formula & symmetry & case & method & remark & result \\
\hline
CrB-type tantalum monoboride & - & - & r2SCAN & - & mean linear thermal expansion at 300 K 4.9 ppm/K; mean linear thermal expansion from 300 to 1000 K 6.0 ppm/K; fully quasi harmonic thermal expansion at 300 K 5.0 ppm/K; mean Gruneisen parameter at 300 K 1.56; thermal pressure at 300 K 4.3 MPa/K; zero point swelling 0.52 % of volume \\
BeMnO2 & I-42d, no. 122 & - & PBEsol & not the ground state & density 4.191 g/cm³; mean distance to the nearest neighbour 1.763 Å; lattice constant a 4.395 Å; lattice constant c 7.871 Å; mean distance from the Mn site to its 4 nearest neighbours 2.046 Å \\
BaYAgSe3 & Cmcm, no. 63 & vacant barium site (Va_Ba) & r2SCAN+rVV10 with HSE06 band edges & further charges may be stable & unpaired electrons (charge -1) 1; unpaired electrons (charge -2) 0.00 \\
MgSb2Se4 & C2/m, no. 12 & - & r2SCAN+rVV10 & - & quadrupole coupling size (Sb) 27.6 MHz; highest NQR line (Sb) 8.10 MHz \\